Calculated properties

According to AFQMC, aluminium chloride [C2/m] (on the r2SCAN+rVV10 structure) has an E_coh of 3.76 eV per atom. In experiments on AlCl3 (C2/m), the cohesive energy is 1395.6 kJ/mol, or 3.6161 eV per atom (298 K, enthalpy of atomisation at 298.15 K).